Computed values

According to r2SCAN, Ag2GaSbS4 (space group Pmn21) has a distance to the convex hull of 62 meV/atom, a cohesive energy (E_coh) of 3.25 eV/atom, a density ρ of 4.80 g/cm³ and a heat of formation with spin-orbit effects included of -0.383 eV/atom.

According to r²SCAN+U, B1 Mn2 O4 (space group #14) has a distance to the convex hull of 0.0 meV/atom and a density ρ of 4.25 g/cm³.